According to r2SCAN, Y(SeO3)F (space group P21/c) (T = 600 K) has a lattice thermal conductivity along the a axis of 2.0 W/m-K, a lattice thermal conductivity along [010] of 1.6 W/m-K and a c-axis phonon thermal conductivity kph of 1.6 W/m-K. According to r2SCAN, the platinum aluminum oxide PtAlO4 (space group I41md) (T = 300 K) has a lattice thermal conductivity along the a axis of 40 W/m-K, a lattice thermal conductivity along [010] of 40 W/m-K and a c-axis phonon thermal conductivity kph of 44 W/m-K. At the r2SCAN level, Sr3TbRhO6 (space group R-3c) (at 600 K) shows a lattice component of thermal conductivity (κl) of 2.7 W/m-K, a κ_lat without phonon-isotope scattering of 2.7 W/m-K, a κph with boundary scattering for 100 nm grains of 2.3 W/m-K, a lattice thermal diffusivity of 1.0 mm²/s, a ρc_v of 2.76 MJ/(m³ K) and a heat-capacity-weighted anharmonic linewidth (% of frequency) of 4.0. At the r2SCAN level, Li2VO2(PO4) (space group Pna21) (T = 300 K) shows a lattice component of thermal conductivity (κl) of 2.3 W/m-K, a κ_lat without phonon-isotope scattering of 2.3 W/m-K, a κph with boundary scattering for 100 nm grains of 2.0 W/m-K, a lattice thermal diffusivity of 0.84 mm²/s and a ρc_v of 2.76 MJ/(m³ K). At the r2SCAN level, Be2Ge2AsP3 (space group C2) (at 300 K) shows a lattice component of thermal conductivity (κl) of 52 W/m-K, a κ_lat without phonon-isotope scattering of 58 W/m-K, a κph with boundary scattering for 100 nm grains of 13 W/m-K, a lattice thermal diffusivity of 28 mm²/s, a ρc_v of 1.85 MJ/(m³ K) and a heat-capacity-weighted anharmonic linewidth (% of frequency) of 0.26. At the r2SCAN level, DyP5 (space group P21/m) (at 600 K) shows a lattice thermal conductivity along the a axis of 3.0 W/m-K, a lattice thermal conductivity along [010] of 4.4 W/m-K and a c-axis phonon thermal conductivity kph of 3.8 W/m-K. At the r2SCAN+rVV10 level, the rubidium scandium telluride RbSc5Te8 (space group C2/m) (T = 600 K) shows a lattice thermal conductivity along the a axis of 0.48 W/m-K, a lattice thermal conductivity along [010] of 0.86 W/m-K and a c-axis phonon thermal conductivity kph of 0.42 W/m-K. According to r2SCAN, intermetallic WCo7 (space group P-6m2) (T = 600 K) (remark: metallic, and in good metals electrons carry most of the heat; by PBEsol, their part is 27 W/(m K) at 300 K; the lattice part leaves out scattering by electrons, so may be too high) has a lattice thermal conductivity along the a axis of 4.1 W/m-K, a lattice thermal conductivity along [010] of 4.1 W/m-K and a c-axis phonon thermal conductivity kph of 4.1 W/m-K. At the r2SCAN level, InB4O7 (space group Pmn21) (T = 600 K) shows a lattice thermal conductivity along the a axis of 2.9 W/m-K, a lattice thermal conductivity along [010] of 4.9 W/m-K and a c-axis phonon thermal conductivity kph of 4.6 W/m-K. At the r2SCAN level, the cesium neodymium oxide CsNdO2 (space group P63/mmc) (T = 300 K) shows a lattice component of thermal conductivity (κl) of 5.4 W/m-K, a κ_lat without phonon-isotope scattering of 5.5 W/m-K, a κph with boundary scattering for 100 nm grains of 4.1 W/m-K, a lattice thermal diffusivity of 2.9 mm²/s, a ρc_v of 1.84 MJ/(m³ K) and a heat-capacity-weighted anharmonic linewidth (% of frequency) of 2.7. At the r2SCAN level, CaBe2N2 (space group I4/mcm) (at 300 K) shows a lattice component of thermal conductivity (κl) of 15 W/m-K, a κ_lat without phonon-isotope scattering of 16 W/m-K, a κph with boundary scattering for 100 nm grains of 13 W/m-K, a lattice thermal diffusivity of 6.4 mm²/s, a ρc_v of 2.41 MJ/(m³ K) and a heat-capacity-weighted anharmonic linewidth (% of frequency) of 1.1. At the r2SCAN+rVV10 level, GeSbP (space group Pm) (at 300 K) shows a lattice component of thermal conductivity (κl) of 11 W/m-K, a κ_lat without phonon-isotope scattering of 11 W/m-K, a κph with boundary scattering for 100 nm grains of 5.4 W/m-K, a lattice thermal diffusivity of 7.2 mm²/s, a ρc_v of 1.49 MJ/(m³ K) and a heat-capacity-weighted anharmonic linewidth (% of frequency) of 0.52. At the r2SCAN+rVV10 level, the barium lanthanum copper sulfide BaLaCuS3 (space group Pnma) (T = 300 K) shows a lattice thermal conductivity along the a axis of 1.6 W/m-K, a lattice thermal conductivity along [010] of 2.7 W/m-K and a c-axis phonon thermal conductivity kph of 1.3 W/m-K. According to r2SCAN, the strontium calcium sulfide SrCa2S3 (space group P-3m1) (T = 300 K) has a lattice component of thermal conductivity (κl) of 9.0 W/m-K, a κ_lat without phonon-isotope scattering of 9.3 W/m-K, a κph with boundary scattering for 100 nm grains of 6.1 W/m-K, a lattice thermal diffusivity of 5.8 mm²/s, a ρc_v of 1.57 MJ/(m³ K) and a heat-capacity-weighted anharmonic linewidth (% of frequency) of 0.84. At the r2SCAN level, the magnesium beryllium selenide MgBeSe2 (space group Cm) (T = 300 K) shows a lattice thermal conductivity along the a axis of 16 W/m-K, a lattice thermal conductivity along [010] of 21 W/m-K and a c-axis phonon thermal conductivity kph of 17 W/m-K. At the r2SCAN level, Y3O3S (space group R-3) (at 600 K) shows a lattice component of thermal conductivity (κl) of 5.7 W/m-K, a κ_lat without phonon-isotope scattering of 5.7 W/m-K, a κph with boundary scattering for 100 nm grains of 4.0 W/m-K, a lattice thermal diffusivity of 2.5 mm²/s, a ρc_v of 2.28 MJ/(m³ K) and a heat-capacity-weighted anharmonic linewidth (% of frequency) of 2.7. At the r2SCAN+U level, MgCoTeO6 (space group P-31c) (T = 300 K) shows a lattice thermal conductivity along the a axis of 9.5 W/m-K, a lattice thermal conductivity along [010] of 9.5 W/m-K and a c-axis phonon thermal conductivity kph of 5.0 W/m-K. At the r2SCAN level, PdP2O6 (space group Pmna) (T = 300 K) shows a lattice component of thermal conductivity (κl) of 15 W/m-K, a κ_lat without phonon-isotope scattering of 16 W/m-K, a κph with boundary scattering for 100 nm grains of 9.3 W/m-K, a lattice thermal diffusivity of 8.1 mm²/s, a ρc_v of 1.89 MJ/(m³ K) and a heat-capacity-weighted anharmonic linewidth (% of frequency) of 1.0. According to r2SCAN, Ge(SeO3)2 (space group P21/c) (T = 300 K) has a lattice thermal conductivity along the a axis of 14 W/m-K, a lattice thermal conductivity along [010] of 6.8 W/m-K and a c-axis phonon thermal conductivity kph of 11 W/m-K. According to r2SCAN+U, CoGeTeO6 (space group P-31c) (at 600 K) has a lattice thermal conductivity along the a axis of 6.7 W/m-K, a lattice thermal conductivity along [010] of 6.7 W/m-K and a c-axis phonon thermal conductivity kph of 4.5 W/m-K. At the r2SCAN level, the sodium cerium cadmium oxide Na2CeCdO4 (space group P2/m) (T = 300 K) shows a lattice thermal conductivity along the a axis of 3.2 W/m-K, a lattice thermal conductivity along [010] of 4.4 W/m-K and a c-axis phonon thermal conductivity kph of 2.5 W/m-K. According to r2SCAN, ilmenite CdTiO3 (space group R-3) (at 600 K) has a lattice component of thermal conductivity (κl) of 3.2 W/m-K, a κ_lat without phonon-isotope scattering of 3.3 W/m-K, a κph with boundary scattering for 100 nm grains of 2.5 W/m-K, a lattice thermal diffusivity of 0.99 mm²/s, a ρc_v of 3.27 MJ/(m³ K) and a heat-capacity-weighted anharmonic linewidth (% of frequency) of 6.5. According to r2SCAN, C54 TiGe2 (space group Fddd) (at 600 K) (remark: metallic, and in good metals electrons carry most of the heat; by r2SCAN, their part is 52 W/(m K) at 300 K; the lattice part leaves out scattering by electrons, so may be too high) has a lattice component of thermal conductivity (κl) of 4.6 W/m-K, a κ_lat without phonon-isotope scattering of 4.8 W/m-K, a κph with boundary scattering for 100 nm grains of 3.4 W/m-K, a lattice thermal diffusivity of 1.8 mm²/s, a ρc_v of 2.57 MJ/(m³ K) and a heat-capacity-weighted anharmonic linewidth (% of frequency) of 2.3. According to r2SCAN+rVV10, ZnGaSnSb3 (space group Imm2) (at 300 K) has a lattice thermal conductivity along the a axis of 14 W/m-K, a lattice thermal conductivity along [010] of 14 W/m-K and a c-axis phonon thermal conductivity kph of 8.9 W/m-K. According to r2SCAN, the barium magnesium fluoride Ba6Mg11F34 (space group P-1) (T = 600 K) has a lattice component of thermal conductivity (κl) of 1.3 W/m-K, a κ_lat without phonon-isotope scattering of 1.3 W/m-K, a κph with boundary scattering for 100 nm grains of 1.2 W/m-K, a lattice thermal diffusivity of 0.44 mm²/s, a ρc_v of 3.01 MJ/(m³ K) and a heat-capacity-weighted anharmonic linewidth (% of frequency) of 7.8. At the r2SCAN level, the rubidium vanadium sulfide RbV5S8 (space group Cm) (T = 600 K) shows a lattice thermal conductivity along the a axis of 1.5 W/m-K, a lattice thermal conductivity along [010] of 3.3 W/m-K and a c-axis phonon thermal conductivity kph of 1.4 W/m-K. According to r2SCAN, ErAl3(BO3)4 (space group R32) (at 300 K) has a lattice component of thermal conductivity (κl) of 9.6 W/m-K, a κ_lat without phonon-isotope scattering of 9.7 W/m-K, a κph with boundary scattering for 100 nm grains of 7.3 W/m-K, a lattice thermal diffusivity of 3.5 mm²/s, a ρc_v of 2.71 MJ/(m³ K) and a heat-capacity-weighted anharmonic linewidth (% of frequency) of 1.1. According to r2SCAN+rVV10, CrAsSe4 (space group C2/m) (T = 600 K) (remark: metallic, and in good metals electrons carry most of the heat; the lattice part leaves out scattering by electrons, so may be too high) has a lattice component of thermal conductivity (κl) of 2.9 W/m-K, a κ_lat without phonon-isotope scattering of 2.9 W/m-K, a κph with boundary scattering for 100 nm grains of 2.4 W/m-K, a lattice thermal diffusivity of 1.6 mm²/s, a ρc_v of 1.87 MJ/(m³ K) and a heat-capacity-weighted anharmonic linewidth (% of frequency) of 3.0. According to r2SCAN, Ba3YIrO6 (space group R-3c) (at 300 K) has a lattice component of thermal conductivity (κl) of 5.9 W/m-K, a κ_lat without phonon-isotope scattering of 5.9 W/m-K, a κph with boundary scattering for 100 nm grains of 4.1 W/m-K, a lattice thermal diffusivity of 2.7 mm²/s, a ρc_v of 2.18 MJ/(m³ K) and a heat-capacity-weighted anharmonic linewidth (% of frequency) of 1.7. According to r2SCAN, the strontium hafnium tin oxide Sr2HfSnO6 (space group P21/c) (T = 600 K) has a lattice thermal conductivity along the a axis of 2.6 W/m-K, a lattice thermal conductivity along [010] of 2.6 W/m-K and a c-axis phonon thermal conductivity kph of 2.6 W/m-K. According to r2SCAN+rVV10, the strontium lanthanum selenide SrLa2Se4 (space group I-42d) (T = 300 K) has a lattice component of thermal conductivity (κl) of 1.8 W/m-K, a κ_lat without phonon-isotope scattering of 1.8 W/m-K, a κph with boundary scattering for 100 nm grains of 1.5 W/m-K, a lattice thermal diffusivity of 1.2 mm²/s, a ρc_v of 1.48 MJ/(m³ K) and a heat-capacity-weighted anharmonic linewidth (% of frequency) of 1.3. According to r2SCAN+U, LaFeTeO6 (space group P-31c) (T = 300 K) has a lattice component of thermal conductivity (κl) of 6.0 W/m-K, a κ_lat without phonon-isotope scattering of 6.0 W/m-K, a κph with boundary scattering for 100 nm grains of 4.4 W/m-K, a lattice thermal diffusivity of 2.6 mm²/s, a ρc_v of 2.31 MJ/(m³ K) and a heat-capacity-weighted anharmonic linewidth (% of frequency) of 1.5.